Calculated properties

With DFT-r2SCAN, we obtain for Li4AlSbO6 (C2) a magnetic moment per formula unit of 0.00 μB.
With DFT-HSE06, we obtain for TbTiO3Br (C2/m) (remark: 4f moments left out) a magnetic moment per formula unit of 0.00 μB.
Calculations on Ba4HgGa (P4/mmm) with DFT-r2SCAN yield a magnetic moment per formula unit of 0.00 μB.
With DFT-r2SCAN, we obtain for VNiRh2 (R-3m) a magnetic moment per formula unit of 0.50 μB.
With DFT-HSE06, we obtain for MgCdSe2 (I-42d) a magnetic moment per formula unit of 0.00 μB.
Calculations on Hg3TeS2 (Cc) with r2SCAN+rVV10 yield a magnetic moment per formula unit of 0.00 μB.
Calculations on MnTa2Se4 (C2/m) with DFT-r2SCAN yield a magnetic moment per formula unit of 0.00 μB.
Calculations on lithium chromate (R-3) with DFT-r2SCAN yield a magnetic moment per formula unit of 0.00 μB.